MEAM (force field) predicts that γ′-TiCo3 (remark: without LO-TO splitting) has a top zone-centre optical mode of 278 1/cm.

r²SCAN predicts that WC-type WN (under biaxial strain of +2% in the (10-10) plane, other dimensions fixed) (remark: without LO-TO splitting) has a top zone-centre optical mode of 433 1/cm.

r²SCAN gives MgIn4SnS8 (R3m, No. 160) (remark: without LO-TO splitting) a top zone-centre optical mode of 334 1/cm.

PET-MAD-S 1.6 (machine-learned potential) gives Pt5Pd3 (R-3m, No. 166) (remark: without LO-TO splitting) a top zone-centre optical mode of 220 1/cm.